| crystal | space group | functional | remark | DFT (RPBE) adsorption energy for N* [eV] |
|---|---|---|---|---|
| Mn3Co4Ga(110) surface | #229 | RPBE | - | -1.11 |
| Ti2CN(10-14) surface | #166 | RPBE | - | 0.41 |
| Y8C5(20-1) surface | #12 | RPBE | - | -1.32 |
| ZrWMo | #74 | RPBE | −2.50 eV and −2.46 eV on other faces | -1.94 |